1. YCuSeS (space group P3m1), electrons: HSE06 with spin–orbit coupling Seebeck coefficient at 300 K (doping 1e+18 per cm³) -680 μV/K, Seebeck coefficient at 300 K (doping 1e+19 per cm³) -482 μV/K, Seebeck coefficient at 300 K (doping 1e+20 per cm³) -285 μV/K, Seebeck coefficient at 300 K (doping 1e+21 per cm³) -100 μV/K
2. Cd2OS (space group Cm), holes: r2SCAN with spin–orbit coupling (remark: The undoped crystal's own electrons and holes change the coefficient by 10 μV/K or more up to 10¹⁸ per cm³ at 600 K and up to 10¹⁹ at 900 K, and the second set's often at heavier doping and lower temperature too. Those values, of which some even have their sign reversed, hang on the gap, and on giving electrons and holes the same relaxation time. r2SCAN usually makes a gap too narrow. HSE06 gives these bands a gap of 1.19 eV) Seebeck coefficient at 300 K (doping 1e+18 per cm³) 591 μV/K, Seebeck coefficient at 300 K (doping 1e+19 per cm³) 394 μV/K, Seebeck coefficient at 300 K (doping 1e+20 per cm³) 207 μV/K, Seebeck coefficient at 300 K (doping 1e+21 per cm³) 57 μV/K
3. willemite (Zn2SiO4), n-type carriers: HSE06 with spin–orbit coupling Seebeck coefficient at 300 K (doping 1e+18 per cm³) -375 μV/K, Seebeck coefficient at 300 K (doping 1e+19 per cm³) -187 μV/K, Seebeck coefficient at 300 K (doping 1e+20 per cm³) -56 μV/K
4. CdZnSi2As4 (space group I-4), mobile holes (h⁺): r2SCAN with spin–orbit coupling Seebeck coefficient at 300 K (doping 1e+18 per cm³) 432 μV/K, Seebeck coefficient at 300 K (doping 1e+19 per cm³) 254 μV/K, Seebeck coefficient at 300 K (doping 1e+20 per cm³) 125 μV/K, Seebeck coefficient at 300 K (doping 1e+21 per cm³) 50 μV/K
5. double perovskite Ba2YNbO6, n-type carriers: r2SCAN with spin–orbit coupling Seebeck coefficient at 300 K (doping 1e+18 per cm³) -674 μV/K, Seebeck coefficient at 300 K (doping 1e+19 per cm³) -476 μV/K, Seebeck coefficient at 300 K (doping 1e+20 per cm³) -280 μV/K, Seebeck coefficient at 300 K (doping 1e+21 per cm³) -93 μV/K
6. zincblende GaAs, mobile holes (h⁺): HSE06 with spin–orbit coupling Seebeck coefficient at 300 K (doping 1e+18 per cm³) 431 μV/K, Seebeck coefficient at 300 K (doping 1e+19 per cm³) 240 μV/K, Seebeck coefficient at 300 K (doping 1e+20 per cm³) 95 μV/K, Seebeck coefficient at 300 K (doping 1e+21 per cm³) 37 μV/K
7. C18H24CdN10O6 (space group P-1), mobile holes (h⁺): r2SCAN with spin–orbit coupling (remark: The holes are so heavy that they may hop rather than move in bands, which the calculation assumes) Seebeck coefficient at 300 K (doping 1e+18 per cm³) 663 μV/K, Seebeck coefficient at 300 K (doping 1e+19 per cm³) 464 μV/K, Seebeck coefficient at 300 K (doping 1e+20 per cm³) 267 μV/K
8. Zn4Si2O7(OH)2·H2O (space group Imm2), electrons: r2SCAN with spin–orbit coupling Seebeck coefficient at 300 K (doping 1e+18 per cm³) -384 μV/K, Seebeck coefficient at 300 K (doping 1e+19 per cm³) -195 μV/K, Seebeck coefficient at 300 K (doping 1e+20 per cm³) -60 μV/K
9. 4H-SnSe2 (space group P63mc), electrons: r2SCAN with spin–orbit coupling (remark: The undoped crystal's own electrons and holes change the coefficient by 10 μV/K or more up to 10¹⁸ per cm³ at 600 K and up to 10¹⁹ at 900 K, and the second set's often at heavier doping and lower temperature too. Those values hang on the gap, and on giving electrons and holes the same relaxation time. r2SCAN usually makes a gap too narrow. HSE06 gives these bands a gap of 1.03 eV) Seebeck coefficient at 300 K (doping 1e+18 per cm³) -451 μV/K, Seebeck coefficient at 300 K (doping 1e+19 per cm³) -257 μV/K, Seebeck coefficient at 300 K (doping 1e+20 per cm³) -96 μV/K, Seebeck coefficient at 300 K (doping 1e+21 per cm³) -27 μV/K
10. cesium lithium niobium sulfide Cs2LiNbS4 (space group P-1), n-type carriers: HSE06 with spin–orbit coupling Seebeck coefficient at 300 K (doping 1e+18 per cm³) -600 μV/K, Seebeck coefficient at 300 K (doping 1e+19 per cm³) -403 μV/K, Seebeck coefficient at 300 K (doping 1e+20 per cm³) -217 μV/K, Seebeck coefficient at 300 K (doping 1e+21 per cm³) -84 μV/K
11. rubidium potassium indium fluoride Rb2KInF6 (space group Fm-3m), n-type carriers: r2SCAN with spin–orbit coupling Seebeck coefficient at 300 K (doping 1e+18 per cm³) -418 μV/K, Seebeck coefficient at 300 K (doping 1e+19 per cm³) -226 μV/K, Seebeck coefficient at 300 K (doping 1e+20 per cm³) -75 μV/K
12. MgInF3 (space group C2/m), electrons: HSE06 with spin–orbit coupling Seebeck coefficient at 300 K (doping 1e+18 per cm³) -577 μV/K, Seebeck coefficient at 300 K (doping 1e+19 per cm³) -380 μV/K, Seebeck coefficient at 300 K (doping 1e+20 per cm³) -196 μV/K
13. Hg2Cr2O8·H2O (space group C2/c), n-type carriers: r2SCAN with spin–orbit coupling Seebeck coefficient at 300 K (doping 1e+18 per cm³) -722 μV/K, Seebeck coefficient at 300 K (doping 1e+19 per cm³) -524 μV/K, Seebeck coefficient at 300 K (doping 1e+20 per cm³) -326 μV/K, Seebeck coefficient at 300 K (doping 1e+21 per cm³) -128 μV/K
14. C9H7NaO7 (space group P-1), n-type carriers: HSE06 with spin–orbit coupling (remark: The electrons are so heavy that they may hop rather than move in bands, which the calculation assumes) Seebeck coefficient at 300 K (doping 1e+18 per cm³) -725 μV/K, Seebeck coefficient at 300 K (doping 1e+19 per cm³) -527 μV/K, Seebeck coefficient at 300 K (doping 1e+20 per cm³) -328 μV/K, Seebeck coefficient at 300 K (doping 1e+21 per cm³) -124 μV/K
15. hafnium zirconium selenide HfZr2Se6 (space group P-3m1), mobile holes (h⁺): HSE06 with spin–orbit coupling Seebeck coefficient at 300 K (doping 1e+18 per cm³) 474 μV/K, Seebeck coefficient at 300 K (doping 1e+19 per cm³) 280 μV/K, Seebeck coefficient at 300 K (doping 1e+20 per cm³) 116 μV/K
16. half-Heusler TmNiSb, n-type carriers: hybrid DFT (HSE06) Seebeck coefficient at 300 K (doping 1e+18 per cm³) -578 μV/K, Seebeck coefficient at 300 K (doping 1e+19 per cm³) -381 μV/K, Seebeck coefficient at 300 K (doping 1e+20 per cm³) -189 μV/K, Seebeck coefficient at 300 K (doping 1e+21 per cm³) -48 μV/K
17. NdOBr (space group P4/nmm), mobile holes (h⁺): r2SCAN with spin–orbit coupling Seebeck coefficient at 300 K (doping 1e+18 per cm³) 605 μV/K, Seebeck coefficient at 300 K (doping 1e+19 per cm³) 409 μV/K, Seebeck coefficient at 300 K (doping 1e+20 per cm³) 227 μV/K, Seebeck coefficient at 300 K (doping 1e+21 per cm³) 81 μV/K
18. TaPtS5 (space group Cmcm), electrons: HSE06 with spin–orbit coupling Seebeck coefficient at 300 K (doping 1e+18 per cm³) 1 μV/K, Seebeck coefficient at 300 K (doping 1e+19 per cm³) 1 μV/K, Seebeck coefficient at 300 K (doping 1e+20 per cm³) 0 μV/K
19. HgAsP (space group P3m1), n-type carriers: r2SCAN with spin–orbit coupling (remark: The undoped crystal's own electrons and holes change the coefficient by 10 μV/K or more up to 10¹⁸ per cm³ at 600 K and up to 10¹⁹ at 900 K, and the second set's often at heavier doping and lower temperature too. Those values hang on the gap, and on giving electrons and holes the same relaxation time. r2SCAN usually makes a gap too narrow. HSE06 gives these bands a gap of 0.61 eV) Seebeck coefficient at 300 K (doping 1e+18 per cm³) -424 μV/K, Seebeck coefficient at 300 K (doping 1e+19 per cm³) -233 μV/K, Seebeck coefficient at 300 K (doping 1e+20 per cm³) -94 μV/K, Seebeck coefficient at 300 K (doping 1e+21 per cm³) -36 μV/K
20. AgAlTeSe (space group Cc), n-type carriers: HSE06 with spin–orbit coupling Seebeck coefficient at 300 K (doping 1e+18 per cm³) -256 μV/K, Seebeck coefficient at 300 K (doping 1e+19 per cm³) -95 μV/K, Seebeck coefficient at 300 K (doping 1e+20 per cm³) -25 μV/K
21. Ag5VS4F2 (space group Amm2), mobile holes (h⁺): HSE06 with spin–orbit coupling Seebeck coefficient at 300 K (doping 1e+18 per cm³) 616 μV/K, Seebeck coefficient at 300 K (doping 1e+19 per cm³) 418 μV/K, Seebeck coefficient at 300 K (doping 1e+20 per cm³) 225 μV/K, Seebeck coefficient at 300 K (doping 1e+21 per cm³) 63 μV/K
22. sodium bismuth oxide Na3BiO3 (space group I-43m), n-type carriers: r2SCAN with spin–orbit coupling (remark: The electrons are so heavy that they may hop rather than move in bands, which the calculation assumes) Seebeck coefficient at 300 K (doping 1e+18 per cm³) -729 μV/K, Seebeck coefficient at 300 K (doping 1e+19 per cm³) -531 μV/K, Seebeck coefficient at 300 K (doping 1e+20 per cm³) -332 μV/K, Seebeck coefficient at 300 K (doping 1e+21 per cm³) -124 μV/K
23. La2NCl3 (space group Ibam), mobile holes (h⁺): r2SCAN with spin–orbit coupling Seebeck coefficient at 300 K (doping 1e+18 per cm³) 597 μV/K, Seebeck coefficient at 300 K (doping 1e+19 per cm³) 401 μV/K, Seebeck coefficient at 300 K (doping 1e+20 per cm³) 218 μV/K, Seebeck coefficient at 300 K (doping 1e+21 per cm³) 102 μV/K
24. Rb2Be2Si2O7 (space group Pnn2), electrons: r2SCAN with spin–orbit coupling Seebeck coefficient at 300 K (doping 1e+18 per cm³) -404 μV/K, Seebeck coefficient at 300 K (doping 1e+19 per cm³) -213 μV/K, Seebeck coefficient at 300 K (doping 1e+20 per cm³) -68 μV/K